Computed values

Q: What does DFT (r2SCAN) give for La2Ag2O2TeSe (P4mm)?
A: The C_V at 50 K is 80.0 J/(mol K), the C_V at 100 K is 132.8 J/(mol K), the C_V at 200 K is 172.0 J/(mol K), the C_V at 298 K is 184.8 J/(mol K), the C_V at 600 K is 196.0 J/(mol K) and the C_V at 1000 K is 198.4 J/(mol K).

Q: What does DFT (r2SCAN) give for the barium bismuth vanadium oxide Ba2BiVO6 (Cmc21, #36)?
A: The C_V at 50 K is 63 J/(mol K), the C_V at 100 K is 115 J/(mol K), the C_V at 200 K is 173 J/(mol K), the C_V at 298 K is 202 J/(mol K), the C_V at 600 K is 234 J/(mol K) and the C_V at 1000 K is 243 J/(mol K).

Task: estimate the PBEsol+DMFT result for Heusler TiFe2Sn (Fm-3m).
Answer: Sommerfeld parameter γ 1.224 mJ/(mol K²)

Task: estimate the r2SCAN+rVV10 result for AgTe3 (Im-3m).
Answer: C_V at 50 K 62.0 J/(mol K), C_V at 100 K 87.2 J/(mol K), C_V at 200 K 96.4 J/(mol K), C_V at 298 K 98.0 J/(mol K), C_V at 600 K 99.2 J/(mol K) and C_V at 1000 K 99.6 J/(mol K)

Q: What does DFT (r2SCAN) give for V7Pt intermetallic (I4/mmm, #139)?
A: The distance to the convex hull is 14 meV per atom, the cohesive energy per atom is 5.07 eV/atom, the density of states at the Fermi energy is 0.65 per eV per atom, the band value of the electronic specific heat coefficient is 12.16 mJ/(mol K²), the volumetric mass density is 8.59 g/cc and the ΔH_f (incl. SOC) is -0.276 eV/atom.

Q: What does DFT (r2SCAN) give for Cu4MnSi2S7 (C2, #5)?
A: The C_V at 50 K is 81 J/(mol K), the C_V at 100 K is 169 J/(mol K), the C_V at 200 K is 267 J/(mol K), the C_V at 298 K is 305 J/(mol K), the C_V at 600 K is 337 J/(mol K) and the C_V at 1000 K is 344 J/(mol K).

Task: estimate the PBEsol+DMFT result for the nickel antimonide Ni8Sb (I4/mmm, #139).
Answer: Sommerfeld parameter γ 73.107 mJ/(mol K²)

Q: What does PBEsol+DMFT give for CrB-type NiB?
A: The Sommerfeld parameter γ is 1.442 mJ/(mol K²).

Q: What does DFT (r2SCAN) give for the strontium silver oxide Sr3AgO4 (P4/mmm, #123)?
A: The distance to the convex hull is 98 meV per atom, the cohesive energy per atom is 4.68 eV/atom, the density of states at the Fermi energy is 0.10 per eV per atom, the band value of the electronic specific heat coefficient is 1.92 mJ/(mol K²) and the volumetric mass density is 5.60 g/cc.

Task: estimate the PBEsol+DMFT result for CoPt4 (I4/m).
Answer: Sommerfeld parameter γ 64.75 mJ/(mol K²)

Q: What does DFT (r2SCAN) give for the silver manganese chromium sulfide Ag2MnCr2S6 (C2/m, #12)?
A: The phonon entropy at 50 K is 47 J/(mol K), the phonon entropy at 100 K is 111 J/(mol K), the phonon entropy at 200 K is 231 J/(mol K), the phonon entropy at 298 K is 323 J/(mol K), the phonon entropy at 600 K is 503 J/(mol K) and the phonon entropy at 1000 K is 640 J/(mol K).

Task: estimate the r2SCAN+rVV10 result for BaLaAuSe2S (Cmcm).
Answer: C_V at 50 K 70.8 J/(mol K), C_V at 100 K 114.6 J/(mol K), C_V at 200 K 138.6 J/(mol K), C_V at 298 K 144.6 J/(mol K), C_V at 600 K 148.2 J/(mol K) and C_V at 1000 K 149.4 J/(mol K)

Q: What does DFT (r2SCAN) give for H-NdBO3?
A: The C_V at 50 K is 14.0 J/(mol K), the C_V at 100 K is 37.0 J/(mol K), the C_V at 200 K is 66.0 J/(mol K), the C_V at 298 K is 82.5 J/(mol K), the C_V at 600 K is 107.0 J/(mol K) and the C_V at 1000 K is 117.0 J/(mol K).

Q: What does PBEsol+DMFT give for NbSi4C5 (I-4m2, #119)?
A: The Sommerfeld parameter γ is 6.17 mJ/(mol K²).

Task: estimate the DFT (r2SCAN) result for the strontium nickel hydride SrNiH4 (Cmcm, #63).
Answer: distance to the convex hull 12 meV per atom, cohesive energy per atom 3.06 eV/atom, density of states at the Fermi energy 0.02 per eV per atom, band value of the electronic specific heat coefficient 0.30 mJ/(mol K²) and volumetric mass density 4.26 g/cc

Q: What does DFT (r2SCAN) give for the lithium chromium sulfide LiCrS2 (P-3m1, #164)?
A: The phonon entropy at 50 K is 3.2 J/(mol K), the phonon entropy at 100 K is 18.0 J/(mol K), the phonon entropy at 200 K is 58.4 J/(mol K), the phonon entropy at 298 K is 91.2 J/(mol K), the phonon entropy at 600 K is 156.4 J/(mol K) and the phonon entropy at 1000 K is 206.0 J/(mol K).

Q: What does DFT (r2SCAN) give for co-substituted Au3In (Cu on 4/18 Au sites, Sb on 1/6 In sites)?
A: The volume change on formation from the elements is -6.00 %, the heat of formation is -0.0905 eV/atom and the energy above competing phases is 0.047 eV/atom.

Task: estimate the r2SCAN+rVV10 result for a-Ga22Se78 (remark: a learned potential made the glass).
Answer: lattice vibrational entropy at 300 K 4.98 k_B per atom and zero-point energy (ZPE) 26.3 meV per atom

Task: estimate the DFT (r2SCAN) result for Fe2Rh3Pt3 intermetallic (Pmmm, #47).
Answer: distance to the convex hull 0.0 meV per atom, cohesive energy per atom 5.58 eV/atom, density of states at the Fermi energy 0.57 per eV per atom, band value of the electronic specific heat coefficient 10.72 mJ/(mol K²), volumetric mass density 14.84 g/cc and ΔH_f (incl. SOC) -0.237 eV/atom

Task: estimate the DFT (r2SCAN) result for Ni2ZnAl intermetallic (P4/mmm, #123).
Answer: distance to the convex hull 14 meV per atom, cohesive energy per atom 4.05 eV/atom, density of states at the Fermi energy 0.52 per eV per atom, band value of the electronic specific heat coefficient 4.84 mJ/(mol K²) and volumetric mass density 7.47 g/cc

Task: estimate the a learned potential, harmonic, at constant volume, without any electrons' part, on a structure that the potential relaxed and DFT didn't result for Ca3P2F4 (Pmm2).
Answer: harmonic heat capacity at 298 K by a learned potential 196.2 J/(mol K)

Task: estimate the DFT (r2SCAN) result for Mg2Pt3Au3 intermetallic (Pmmm, #47).
Answer: distance to the convex hull 5 meV per atom, cohesive energy per atom 4.39 eV/atom, density of states at the Fermi energy 0.26 per eV per atom, band value of the electronic specific heat coefficient 4.88 mJ/(mol K²), volumetric mass density 15.81 g/cc and ΔH_f (incl. SOC) -0.539 eV/atom

Q: What does DFT (r2SCAN) give for SrLaPt8B2 (P6/mmm)?
A: The distance to the convex hull is 0.0 meV per atom, the cohesive energy per atom is 6.12 eV/atom, the density of states at the Fermi energy is 0.28 per eV per atom, the band value of the electronic specific heat coefficient is 7.9 mJ/(mol K²), the volumetric mass density is 15.03 g/cc and the ΔH_f (incl. SOC) is -0.788 eV/atom.

Task: estimate the r2SCAN+rVV10 result for amorphous 51.5Bi2O3·48.5PbO (remark: a learned potential made the glass; the cells have voids).
Answer: lattice vibrational entropy at 300 K 3.84 k_B per atom and zero-point energy (ZPE) 45.5 meV per atom

Q: What does DFT (r2SCAN) give for Sr2PtAl3 (P63/mmc)?
A: The distance to the convex hull is 67 meV per atom, the cohesive energy per atom is 3.95 eV/atom, the density of states at the Fermi energy is 0.30 per eV per atom, the band value of the electronic specific heat coefficient is 4.26 mJ/(mol K²), the volumetric mass density is 5.66 g/cc and the ΔH_f (incl. SOC) is -0.607 eV/atom.

Q: What does r2SCAN+rVV10 give for Ba2CaAu3Bi4 intermetallic (P-4m2, #115)?
A: The distance to the convex hull is 84 meV per atom, the cohesive energy per atom is 3.53 eV/atom, the density of states at the Fermi energy is 0.15 per eV per atom, the band value of the electronic specific heat coefficient is 3.5 mJ/(mol K²), the volumetric mass density is 9.60 g/cc and the ΔH_f (incl. SOC) is -0.679 eV/atom.

Q: What does DFT (r2SCAN) give for SrY2Al9 intermetallic (R-3m, #166)?
A: The distance to the convex hull is 43 meV per atom, the cohesive energy per atom is 3.90 eV/atom, the density of states at the Fermi energy is 0.36 per eV per atom, the band value of the electronic specific heat coefficient is 10.1 mJ/(mol K²) and the volumetric mass density is 3.48 g/cc.

Q: What does r2SCAN+rVV10 give for Y6AuTe3S2 (C2/m, #12)?
A: The distance to the convex hull is 30 meV per atom, the cohesive energy per atom is 5.34 eV/atom, the density of states at the Fermi energy is 0.39 per eV per atom, the band value of the electronic specific heat coefficient is 11.0 mJ/(mol K²), the volumetric mass density is 6.31 g/cc and the ΔH_f (incl. SOC) is -1.725 eV/atom.

Task: estimate the PBEsol+DMFT result for V6CN2 (P-31m, #162).
Answer: Sommerfeld parameter γ 14.697 mJ/(mol K²)

Q: What does DFT (r2SCAN) give for Zr3SiC (Cmcm, #63)?
A: The distance to the convex hull is 29 meV per atom, the cohesive energy per atom is 6.75 eV/atom, the density of states at the Fermi energy is 0.52 per eV per atom, the band value of the electronic specific heat coefficient is 6.10 mJ/(mol K²) and the volumetric mass density is 6.04 g/cc.

Q: What does DFT (r2SCAN) give for Y2NiSn2 intermetallic (C2/m, #12)?
A: The distance to the convex hull is 19 meV per atom, the cohesive energy per atom is 4.63 eV/atom, the density of states at the Fermi energy is 0.62 per eV per atom, the band value of the electronic specific heat coefficient is 7.25 mJ/(mol K²), the volumetric mass density is 6.78 g/cc and the ΔH_f (incl. SOC) is -0.749 eV/atom.

Task: estimate the PBEsol+DMFT result for Rh2PtSn intermetallic (P4/mmm, #123).
Answer: Sommerfeld parameter γ 8.148 mJ/(mol K²)